LiScP2O7 (P21)
functional: r²SCAN
K0: 58 GPa

AuRhSe2 (R-3m)
functional: TPSS
calculated smallest valence-to-conduction band gap at the same k-point: 1.026 eV

monoclinic Cd3HgTe6Zn2 (Pm, No. 6), neutral Zn vacancy (site 2 of 2), 24-site supercell
functional: r²SCAN
calculated width of the largest electronic gap close to EF: 1.036 eV
calculated highest occupied to lowest unoccupied eigenvalue gap: 0.000 eV

tetragonal HfN3Sc2 (I4/mmm, No. 139)
functional: LAK
ρ: 7.38 g/cm^3
density of states at the Fermi level: 0.17 per eV per atom

tetragonal S4SnY5 (I4/m, No. 87)
functional: r²SCAN
bare Drude plasma energy: 4.44 eV
smallest principal value of unscreened ħω_p: 4.25 eV
lowest plasmon energy ħω_pl: 17.21 eV
solar energy absorption of an opaque layer: 50 %
VLT (10 nm film): 55 %
spectral extent of optical hyperbolicity: 0.00 eV

hexagonal CdTe (cadmium(II) telluride) (P6_422, No. 181), Te on the Cd site, at the defect's most favorable μ limit
functional: r2SCAN+rVV10 with HSE06 band edges
defect formation energy of the +2 charge state for EF at the valence band edge: 0.69 eV
defect formation energy of the 0 charge state for EF at the valence band edge: 1.29 eV
defect formation energy of the -1 charge state for EF at the valence band edge: 2.20 eV
defect formation energy of the -2 charge state for EF at the valence band edge: 3.29 eV

hexagonal AsBiC2Nb4 (P-6m2, No. 187)
functional: r²SCAN
Fermi-level DOS including spin-orbit effects: 0.44 per eV per atom

monoclinic BrCsFH (Pm, No. 6)
functional: r2SCAN+rVV10
energy above the convex hull: 19 meV/atom
cohesive energy per atom: 3.22 eV/atom
ρ: 3.86 g/cm^3

monoclinic Bi2La4SbTe (P2/m, No. 10)
functional: r2SCAN+rVV10
La 5d PDOS at EF (states/eV/La atom): 0.44
La 4f PDOS at EF (states/eV/La atom): 0.071
Bi 6s PDOS at EF (states/eV/Bi atom): 0.001
Bi 6p PDOS at EF (states/eV/Bi atom): 0.073
Sb 5s PDOS at EF (states/eV/Sb atom): 0.002
Sb 5p PDOS at EF (states/eV/Sb atom): 0.067

tetragonal Zr3GeO8(001)/HfO2(001) (Pbca)
functional: r2SCAN+rVV10
work of separation W_sep: 3.33 J/m2
minimum interfacial distance: 2.11 angstrom
interfacial dipole shift: -0.62 eV

AlB2-type LuB2 (P6/mmm)
functional: r²SCAN
elastic modulus: 415 GPa
Poisson coefficient: 0.12
ρ: 9.79 g/cm^3
bulk modulus −V(∂P/∂V): 183 GPa
universal anisotropy factor AU: 0.04
bulk modulus divided by modulus of rigidity: 0.99
lab value: density = 9.656 g/cm³ (X-ray density)

tetragonal Al6TiZn (P4/mmm, No. 123)
functional: r²SCAN
optical absorption per unit volume of a small spherical particle in water between 400 and 700 nm: 7.1 μm²/μm³
optical absorption per unit volume of a small spherical particle in water between 700 and 1350 nm: 2.3 μm²/μm³